{"compound": "ZnNi2F6", "space_group": "P42/mnm", "method": "r2SCAN+U", "bulk modulus B [GPa]": 122}
{"compound": "Rh4Ni5", "space_group": "I4/mmm, No. 139", "method": "SevenNet-0 (machine-learned potential)", "bulk modulus B [GPa]": 256}
{"compound": "Zr2Ru", "space_group": "Cmcm, No. 63", "method": "r2SCAN", "bulk modulus B [GPa]": 140}
{"compound": "Ca5CuGa4", "space_group": "P4/mmm, No. 123", "method": "r2SCAN", "bulk modulus B [GPa]": 42}
{"compound": "MgAl2Te2S2", "space_group": "C2, No. 5", "method": "r2SCAN+rVV10", "bulk modulus B [GPa]": 39}
{"compound": "SrNiZn2", "space_group": "Cmcm, No. 63", "method": "r2SCAN", "bulk modulus B [GPa]": 52}
{"compound": "LaIr2P", "space_group": "Cmcm, No. 63", "method": "r2SCAN", "bulk modulus B [GPa]": 180}
{"compound": "Co2Al3Si", "space_group": "Pn-3m, No. 224", "method": "r2SCAN", "bulk modulus B [GPa]": 142}
{"compound": "Ta5W2", "space_group": "C2/m, No. 12", "method": "HSE06", "bulk modulus B [GPa]": 231}
{"compound": "Ba7Fe7F34", "space_group": "C2/m", "method": "r2SCAN+U", "bulk modulus B [GPa]": 57}
{"compound": "BaLaNiSbO6", "space_group": "Cm, No. 8", "method": "CHGNet 0.3.0 (machine-learned potential)", "bulk modulus B [GPa]": 136}
{"compound": "Cs2ZnSnTe4", "space_group": "I-42m, No. 121", "method": "r2SCAN+rVV10", "bulk modulus B [GPa]": 20}